According to SevenNet-0 (machine-learned potential), tetragonal CuAu<sub>2</sub>Zn<sub>3</sub> in P4/mmm has a lowest optical phonon frequency at Γ (imaginary shown as negative) of 34.94 1/cm.

According to HSE06+D3, alpha-KrF<sub>2</sub> (at a pressure of 4 GPa) has a lowest optical phonon frequency at Γ (imaginary shown as negative) of 180.0 1/cm.

At the optB86b-vdW level, full-Heusler ScCo<sub>2</sub>Sn shows a lowest optical phonon frequency at Γ (imaginary shown as negative) of 182.4 1/cm.

At the PBEsol level, rhombohedral SrPdH<sub>6</sub> in R-3m ([0001] axis strained uniaxially by -0.75%) shows a lowest optical phonon frequency at Γ (imaginary shown as negative) of 92.67 1/cm, a mean high-frequency relative permittivity of 6.001, a long-wavelength index of refraction (isotropic average) of 2.450 and a birefringence Δn (n<sub>e</sub> − n<sub>o</sub>) of 0.092.

At the PET-MAD-S 1.6 (machine-learned potential) level, rhombohedral BaB<sub>2</sub>SiO<sub>6</sub> in R-3 shows a lowest optical phonon frequency at Γ (imaginary shown as negative) of 113.3 1/cm, an average lattice thermal conductivity at room temperature of 5.355 W/(m·K), a phonon thermal conductivity perpendicular to the c-axis at room temperature of 6.860 W/(m·K), a c-axis lattice thermal conductivity at room temperature of 2.345 W/(m·K) and a directionally averaged lattice thermal conductivity at room temperature without isotope scattering of 5.412 W/(m·K).

At the r2SCAN level, rhombohedral Li<sub>3</sub>WO<sub>3</sub>F<sub>3</sub> in R3 shows a lowest optical phonon frequency at Γ (imaginary shown as negative) of 162.6 1/cm, a mean high-frequency relative permittivity of 2.759, a long-wavelength index of refraction (isotropic average) of 1.661 and a birefringence Δn (n<sub>e</sub> − n<sub>o</sub>) of -0.117.

According to MACE-MPA-0 (machine-learned potential), tetragonal Pb<sub>2</sub>Hg<sub>2</sub>ZnS<sub>5</sub> in I-4m2 has a lowest optical phonon frequency at Γ (imaginary shown as negative) of -36.84 1/cm.

At the HISS level, TaNiAl2 in P4/mmm shows a lowest optical phonon frequency at Γ (imaginary shown as negative) of 133.0 1/cm.